We ran r2SCAN on Ni7Be4Zn2Si [P4/mmm] and found that its resistivity at 300 K of a square wire 8 nm wide in r2SCAN is 22.5 μΩ cm.
We ran r2SCAN+rVV10 on the (110) surface of Ga4GeSb2Te [I-42m] and found that its surface energy is 0.70 J/m².
When orthorhombic TlI is calculated with r2SCAN+rVV10, the elastic constant (C44) is 7.2 GPa, the elastic constant (C55) is 21.7 GPa and the elastic constant (C66) is 4.9 GPa.
We ran r2SCAN+U on In<sub>3</sub>NpCl<sub>7</sub> [No. 8] and found that its nearest neighbours (Np–Cl) is 2.63 Å and its nearest neighbours (In–Cl) is 2.77 Å.
We ran r2SCAN+SOC on p-type conduction in BaV<sub>2</sub>O<sub>6</sub> [No. 12] (remark: The holes are so heavy that they may hop rather than move in bands, which the calculation assumes) and found that its Seebeck coefficient at 300 K (doping 1e+18 per cm³) is 824 μV/K, its Seebeck coefficient at 300 K (doping 1e+19 per cm³) is 626 μV/K, its Seebeck coefficient at 300 K (doping 1e+20 per cm³) is 428 μV/K and its Seebeck coefficient at 300 K (doping 1e+21 per cm³) is 230 μV/K.
We ran HSE06 on NaInSnSe<sub>4</sub> [No. 82] and found that its calculated least direct gap is 2.47 eV, its calculated band gap with spin-orbit coupling is 2.38 eV and its calculated least direct gap with spin-orbit coupling is 2.38 eV.
When C12H12N6O4 [P-1] is calculated with r2SCAN+rVV10, the bulk modulus is 14 GPa.
When a neutral Cd vacancy in Yb5Cu2Cd [I4/mcm] (32-atom cell, from the pure elements) is calculated with HSE06 (remark: doubtful: it includes the strain energy of another functional's geometry), the formation energy is 1.13 eV.
When ZrMoN [P4/nmm] (-0.5% uniaxial strain along [110]) is calculated with PET-OMat-S (machine-learned potential), the energy relative to the unstrained cell is 0.413 meV/atom and the uniaxial stress, positive in tension is -1.998 GPa.
We ran r2SCAN on V<sub>4</sub>Ru<sub>5</sub>Zn [No. 123] and found that its elastic constant (C11) is 394 GPa, its elastic constant (C12) is 181 GPa, its elastic constant (C13) is 173 GPa, its elastic constant (C33) is 360 GPa, its elastic constant (C44) is 110 GPa and its elastic constant (C66) is 124 GPa.
When Ti<sub>2</sub>W<sub>2</sub>C<sub>3</sub> [No. 44] is calculated with HSE06 (remark: doubtful: it includes the strain energy of another functional's geometry), the formation energy is -0.50 eV per atom.
When Ca<sub>8</sub>N<sub>4</sub>Se [No. 216] is calculated with HSE06, the calculated band gap is 1.28 eV.
When Pd<sub>5</sub>Ag<sub>2</sub>Sn [No. 139] is calculated with r2SCAN, the states at the Fermi level is 0.16 per eV per atom.
We ran TASK on ordered Sn<sub>0.1</sub>Si<sub>0.3</sub>Ge<sub>0.6</sub> [No. 8] (shear strain of +1.12% between the [010] and [100] directions) and found that its calculated band gap is 0.82 eV.
When LiVP2O7 [P21] is calculated with r2SCAN+U and HSE06, the elastic constant (C44) is 64.6 GPa, the elastic constant (C55) is 40.0 GPa, the elastic constant (C66) is 67.4 GPa, the elastic constant (C15) is -24.5 GPa, the elastic constant (C25) is -23.3 GPa and the elastic constant (C35) is -22.5 GPa.
When Bi<sub>2</sub>TeO<sub>6</sub> [No. 14] is calculated with r2SCAN shifted to the HSE06 gap, the refractive index at long wavelengths is 2.03, the electronic permittivity is 4.13, the refractive index at 589 nm is 2.08, the birefringence at long wavelengths is 0.058, the birefringence at 589 nm is 0.064 and the Abbe number is 28.
When In6As2Se5S [Cm] is calculated with r2SCAN+rVV10, the magnetic moment is 0.00 μB per atom.
When Ni2Pt2AlSi7 [Fmm2] is calculated with MACE-MPA-0 (machine-learned potential), the shear modulus (Hill average) is 35.80 GPa, the Young's modulus (Hill average) is 99.34 GPa, the highest zone-centre vibration of the computed cell is 341.6 cm⁻¹, the energy of mixing from NiPtAl4 and NiPtSi4 in the P4/mmm structure is -43.14 meV/atom, the Poisson's ratio (Hill average) is 0.388 and the longitudinal speed of sound in a polycrystal is 5.382 km/s.
When CoNi<sub>15</sub> [No. 123] is calculated with r2SCAN, the shear modulus is 109 GPa, the Young's modulus is 280 GPa, the Poisson ratio is 0.28, the density is 9.24 g/cm³, the hydrostatic bulk modulus is 217 GPa and the universal anisotropy index is 0.76.
When holes in Na5GaGe2 [P21/m] is calculated with HSE06+SOC, the highest power factor over relaxation time (with a coefficient of at least 100 microvolt per K, 300 K) is 10 ×10¹⁰ W/(m K² s).
We ran PBEsol on Sr<sub>4</sub>N<sub>2</sub>HBr [No. 166] and found that its shear modulus (Hill average) is 30.69 GPa, its Young's modulus (Hill average) is 75.55 GPa, its elastic constant C11 is 100.6 GPa, its elastic constant C12 is 29.29 GPa and its elastic constant C13 is 23.48 GPa.
We ran HSE06 on the point defect v<sub>O</sub> in monazite-type BiPO<sub>4</sub> (4e (0.41, 0.2, 0.12)) (remark: further charges may be stable) and found that its transition level above valence band (+2/0) is 3.32 eV and its transition level below conduction band (+2/0) is 2.01 eV.
We ran r2SCAN+SOC on electrons in alpha-BeH2 [Ibam] and found that its highest power factor over relaxation time (300 K) is 9.4 ×10¹⁰ W/(m K² s), its highest power factor over relaxation time (600 K) is 31 ×10¹⁰ W/(m K² s) and its highest power factor over relaxation time (900 K) is 59 ×10¹⁰ W/(m K² s).
We ran r2SCAN+rVV10 on InGa<sub>2</sub>Sb<sub>3</sub> [No. 9] and found that its vibrational free energy (50 K) is 24 meV/atom, its vibrational free energy (100 K) is 18 meV/atom, its vibrational free energy (200 K) is -6 meV/atom, its vibrational free energy (298 K) is -43 meV/atom, its vibrational free energy (600 K) is -197 meV/atom and its vibrational free energy (1000 K) is -461 meV/atom.
We ran r2SCAN+rVV10 on a self-trapped hole in MgAl2Se4 [R-3m] and found that its trapping energy is 0.06 eV, its level above valence band is 0.54 eV and its distortion energy is 0.48 eV.
We ran r2SCAN+rVV10 on Cs<sub>2</sub>KInSb<sub>2</sub> [No. 72] and found that its distance to the next valence band is 0.02 eV.
We ran r2SCAN on Ba3SiSe2S2O [Cm] and found that its density is 4.245 g/cm³, its mean distance to the nearest neighbour is 2.369 Å, its lattice constant a is 8.713 Å, its lattice constant b is 9.421 Å, its lattice constant c is 6.509 Å and its β of the conventional cell is 96.79 °.
When TiCrF6 [I4/mmm] is calculated with r2SCAN+SOC, the orbital moments (spins along c, Cr) is -0.038 μB, the orbital moments (spins along c, Ti) is -0.001 μB, the orbital moments (spins along [110], Cr) is -0.017 μB and the orbital moments (spins along [110], Ti) is -0.003 μB.
We ran r2SCAN on Sr<sub>2</sub>LaO<sub>3</sub> [No. 164] and found that its least plasma energy over polarisations is 0.98 eV, its ratio of the second-greatest to the greatest of the three principal plasma energies is 1, its share of sunlight that a flat surface absorbs is 59 %, its transmittance of daylight through a film 10 nm thick is 88 %, its plasmonic quality −ε1/ε2 at 633 nm is 0.73 and its reflectance at 633 nm is 41 %.
We ran r2SCAN+rVV10 on Ce<sub>4</sub>Te<sub>3</sub>S<sub>4</sub> [No. 12] and found that its energy above hull is 26 meV/atom, its cohesive energy is 5.38 eV/atom, its density is 5.21 g/cm³ and its formation energy with spin-orbit coupling is -1.988 eV/atom.
We ran HSE06 on the (001) surface of Mg2CuAs2O8 [P-1] (12.4 Å film) and found that its surface energy is 0.43 J/m².
We ran r2SCAN on Na<sub>2</sub>BiSbSe<sub>4</sub> [No. 14] (remark: without LO-TO splitting) and found that its highest zone-center phonon is 199 cm⁻¹.